Calculated properties

crystal & space group & case & method & cubic anharmonic force as a percentage of the harmonic force at classical thermal displacements & four-phonon percentage of the total scattering rate of heat-carrying phonons & percentage of lattice thermal conductivity from wave-like tunnelling \\
\hline
In₂CrVO₆ & R3 & calculated at 600 K & r2SCAN+U & 22 & 8 & 12 \\
Al2Se2S & I41md & at 600 K & r2SCAN+rVV10 & 24 & 34 & 11 \\
CoVO₃ & P1̄ & calculated at 600 K & r2SCAN+U & 22 & 12 & 14 \\
LaTeCl & P4/nmm & calculated at 300 K & r2SCAN+rVV10 & 16 & 8 & 3 \\
dicalcium aluminate (Ca₂Al₂O₅) & Fmmm & calculated at 300 K & r2SCAN meta-GGA & 14 & 9 & 15 \\
CuGeO3 & R-3 & at 600 K & r2SCAN meta-GGA & 23 & 38 & 33 \\
CrWO₃ & P2₁/c & calculated at 600 K & r2SCAN+U & 23 & 8 & 8 \\
YScSe₃ & Pnma & calculated at 600 K & r2SCAN meta-GGA & 26 & 23 & 37 \\
O3-type sodium chromium disulfide & - & calculated at 300 K & r2SCAN meta-GGA & 17 & 14 & 2 \\
Ca₂MoN₃ & P1̄ & calculated at 600 K & r2SCAN meta-GGA & 20 & 20 & 28 \\
BaZnTe₂O₇ & Ama2 & calculated at 600 K & r2SCAN meta-GGA & 20 & 17 & 29 \\
gadolinium pyrosilicate (Gd₂Si₂O₇) & P1̄ & calculated at 600 K & r2SCAN meta-GGA & 19 & 20 & 52 \\
Cr₂O(PO₄) & C2/c & calculated at 300 K & r2SCAN+U & 14 & 23 & 7 \\
SrGe(BO3)2 & R-3 & at 300 K & r2SCAN meta-GGA & 13 & 6 & 3 \\
Na2Zn2Si2O7 & Ama2 & at 300 K & r2SCAN meta-GGA & 16 & 16 & 14 \\
CdAsP & I212121 & at 300 K & r2SCAN meta-GGA & 17 & 8 & 2 \\